First-principles data

monoclinic Hg2 O4 S1 in P2/c, #13
functional: r2SCAN+D3(BJ)
me*: 0.38 m₀

tetragonal hafnium zirconium tin oxide (HfZrSnO₆) in I4mm, #107
functional: r2SCAN+rVV10
me*: 0.34 m₀

orthorhombic cesium thallium silver bromide (CsTl₂AgBr₄) in Cmcm, #63
functional: r2SCAN+rVV10
me*: 0.77 m₀

Li2YSbS4 in Imma
functional: r2SCAN meta-GGA
me*: 0.46 m₀

monoclinic cesium holmium erbium sulfide (Cs₃HoEr₂S₆) in C2/m, #12
functional: r2SCAN+rVV10
me*: 0.46 m₀

orthorhombic As2 Ga1 In1 O8 in Immm, #71
functional: TASK
me*: 0.27 m₀

trigonal C1 F2 Sc2 in P3̄m1, #164
functional: r2SCAN+rVV10
me*: 0.62 m₀

monoclinic strontium yttrium niobium oxide (Sr₂YNbO₆) in P2₁/c, #14
functional: r2SCAN meta-GGA
me*: 1.00 m₀